AgCuS6 (C2/m) by r²SCAN+rVV10 → energy above the convex hull 98 meV per atom, E_coh 3.24 eV atom⁻¹, total DOS at the Fermi energy 0.36 per eV per atom, bare electronic specific heat coefficient γ 6.72 mJ/(mol K²), ρ 3.61 g/cc
BaNi2Cu (R-3m) by r²SCAN → energy above the convex hull 18 meV per atom, E_coh 3.81 eV atom⁻¹, total DOS at the Fermi energy 0.63 per eV per atom, bare electronic specific heat coefficient γ 5.92 mJ/(mol K²), ρ 6.68 g/cc
Sr4ZnSn (P-1) by r²SCAN → energy above the convex hull 65 meV per atom, E_coh 2.36 eV atom⁻¹, total DOS at the Fermi energy 0.34 per eV per atom, bare electronic specific heat coefficient γ 4.80 mJ/(mol K²), ρ 3.71 g/cc, DFT+SOC formation energy -0.379 eV atom⁻¹
Au6In2Ga (P-3m1) by r²SCAN → energy above the convex hull 75 meV per atom, E_coh 3.23 eV atom⁻¹, total DOS at the Fermi energy 0.33 per eV per atom, bare electronic specific heat coefficient γ 7.02 mJ/(mol K²), ρ 12.9 g/cc, DFT+SOC formation energy -0.108 eV atom⁻¹
Tl6PaCl12 (R-3) by r²SCAN+rVV10 → energy above the convex hull 89 meV per atom, E_coh 3.35 eV atom⁻¹, total DOS at the Fermi energy 0.58 per eV per atom, bare electronic specific heat coefficient γ 26.0 mJ/(mol K²), ρ 5.10 g/cc, DFT+SOC formation energy -1.372 eV atom⁻¹
La4CoRu3Si4 (P-4m2) by r²SCAN → energy above the convex hull 14 meV per atom, E_coh 5.62 eV atom⁻¹, total DOS at the Fermi energy 0.64 per eV per atom, bare electronic specific heat coefficient γ 18.0 mJ/(mol K²), ρ 6.73 g/cc
LaMgSi (I4/mmm) by r²SCAN → energy above the convex hull 24 meV per atom, E_coh 4.02 eV atom⁻¹, total DOS at the Fermi energy 0.41 per eV per atom, bare electronic specific heat coefficient γ 2.88 mJ/(mol K²), ρ 4.25 g/cc
PrCo4B (P6/mmm) by r²SCAN → energy above the convex hull 94 meV per atom, total DOS at the Fermi energy 0.52 per eV per atom, bare electronic specific heat coefficient γ 7.32 mJ/(mol K²), ρ 8.31 g/cc, total magnetic moment without the 4f contribution 4.41 μB per formula unit
ZnGa14Al (P4/mmm) by r²SCAN → energy above the convex hull 132 meV per atom, E_coh 2.67 eV atom⁻¹, total DOS at the Fermi energy 0.34 per eV per atom, bare electronic specific heat coefficient γ 12.6 mJ/(mol K²), ρ 6.36 g/cc
Pd2SnSb (Pmma) by r²SCAN → energy above the convex hull 0.0 meV per atom, E_coh 3.97 eV atom⁻¹, total DOS at the Fermi energy 0.37 per eV per atom, bare electronic specific heat coefficient γ 3.52 mJ/(mol K²), ρ 9.26 g/cc, DFT+SOC formation energy -0.460 eV atom⁻¹
Mg4Ag (R-3m) by r²SCAN → energy above the convex hull 96 meV per atom, E_coh 1.96 eV atom⁻¹, total DOS at the Fermi energy 0.39 per eV per atom, bare electronic specific heat coefficient γ 4.55 mJ/(mol K²), ρ 3.24 g/cc
Ba2RuPdGa6 (R-3m) by r²SCAN → energy above the convex hull 50 meV per atom, E_coh 3.68 eV atom⁻¹, total DOS at the Fermi energy 0.38 per eV per atom, bare electronic specific heat coefficient γ 9.1 mJ/(mol K²), ρ 6.70 g/cc
Pu2HBr3 (C2/m) by r²SCAN+rVV10 → energy above the convex hull 34 meV per atom, E_coh 3.85 eV atom⁻¹, total DOS at the Fermi energy 0.63 per eV per atom, bare electronic specific heat coefficient γ 8.88 mJ/(mol K²), ρ 7.67 g/cc, DFT+SOC formation energy -1.421 eV atom⁻¹
Ac3RhSe2 (Immm) by r²SCAN+rVV10 → energy above the convex hull 13 meV per atom, E_coh 5.46 eV atom⁻¹, total DOS at the Fermi energy 0.64 per eV per atom, bare electronic specific heat coefficient γ 9.00 mJ/(mol K²), ρ 8.38 g/cc, DFT+SOC formation energy -1.669 eV atom⁻¹
CoPt3 (Imm2) by r²SCAN → energy above the convex hull 95 meV per atom, E_coh 5.48 eV atom⁻¹, total DOS at the Fermi energy 0.98 per eV per atom, bare electronic specific heat coefficient γ 9.28 mJ/(mol K²), ρ 18.35 g/cc, DFT+SOC formation energy -0.027 eV atom⁻¹
Mg6PdAu3 (P2_1/m) by r²SCAN → energy above the convex hull 43 meV per atom, E_coh 3.00 eV atom⁻¹, total DOS at the Fermi energy 0.28 per eV per atom, bare electronic specific heat coefficient γ 6.7 mJ/(mol K²), ρ 7.87 g/cc, DFT+SOC formation energy -0.549 eV atom⁻¹